Within r2SCAN, Ca2Ir3CuSi4 (P-4m2, tetragonal) is found to have an absorption of a small sphere in water (400 to 700 nm) of 27 μm²/μm³ and an absorption of a small sphere in water (700 to 1350 nm) of 3.6 μm²/μm³. Within HSE06, Y2RePt3Si4 (P-4m2, tetragonal) is found to have a volume of 17.0 Å³ per atom. Within r2SCAN, Bi2HfTiO7 (Imma, orthorhombic) is found to have a calculated Kane energy of the transition across the least direct gap of 0.12 eV. defect chalcopyrite HgIn2Te4 (I-4, tetragonal) was studied in G0W0 with spin-orbit coupling, where its calculated band gap equals 1.19 eV. In the lab, it shows a band gap of 0.86 eV (defect chalcopyrite, 298 K, structure assignment uncertain). Within r2SCAN, TiNb2Zn6 (P6/mmm, hexagonal) is found to have a resistivity times mean free path along worst axis of 32.5 ×10⁻¹⁶ Ω m² and a spin polarisation of current of -4 %. Ti5Co4Zn (P4/mmm) was studied in r2SCAN, where its shear modulus equals 78.6 GPa, its Young's modulus equals 201 GPa, its Poisson ratio equals 0.28, its density equals 6.53 g/cm³, its hydrostatic bulk modulus equals 150 GPa and its universal anisotropy index equals 0.25. The (010) surface plane of NdP5 (P21/m, monoclinic) (P-terminated, with P, P and P beneath, from the bulk band edges) was studied in HSE06 (remark: 4f levels left out), where its surface electron affinity equals 4.79 eV. Within r2SCAN, PbTcO3 (Fd-3m) (remark: metallic, and in good metals electrons carry most of the heat) is found to have a bulk over shear modulus of 2.10, a longitudinal sound speed of 5.62 km/s, a transverse sound speed of 3.03 km/s, a mean sound speed of 3.38 km/s, a Debye temperature of 419 K and a minimum lattice thermal conductivity of 1.1 W/(m K). Within r²SCAN+U, MnGa2F6 (C2/c) (remark: without LO-TO splitting) is found to have a highest zone-center phonon frequency of 623 cm⁻¹. Within PBEsol, InGaSb2O8 (P-1, triclinic) is found to have a volume of 11.6 Å³ per atom. Within PBEsol+DMFT at 600 K with a fixed double counting, paramagnetic, Hf4NbC5 (R-3m, rhombohedral) is found to have a paramagnet's gap by DMFT of 0.0 eV, a mass enhancement by DMFT of 1.03, an electronic heat capacity coefficient γ by DMFT, per formula unit of 6.1 mJ/(mol K²), a largest instantaneous local moment along one axis by DMFT of 1.65 μB and a paramagnet's largest lasting local moment along one axis by DMFT of 0.06 μB. Ca3AgAl3Sn2 (P-62m) was studied in r2SCAN, where its permittivity at 633 nm (ε1) equals -1.6 and its permittivity at 633 nm (ε2) equals 31. AcGaF6 (R-3m) (at 16 GPa) was studied in r2SCAN, where its volume equals 11.5 Å³ per atom. Within LDA, the (110) surface plane of YSc2Ir3 (P4/mmm, tetragonal) (9.1 Å film) is found to have a work function of 4.22 eV. CsRb4I2Cl3 (Immm, orthorhombic) was studied in optB88-vdW (remark: doubtful: it includes the strain energy of another functional's geometry), where its energy of mixing from CsRb4I5 and CsRb4Cl5 in the Immm structure equals 30.48 meV/atom. Within HSE06 + SOC, electron carriers in Sr3Y2O6 (I4/mmm, tetragonal) is found to have a highest power factor over relaxation time (300 K) of 2.6 ×10¹⁰ W/(m K² s), a highest power factor over relaxation time (600 K) of 7.3 ×10¹⁰ W/(m K² s) and a highest power factor over relaxation time (900 K) of 14 ×10¹⁰ W/(m K² s).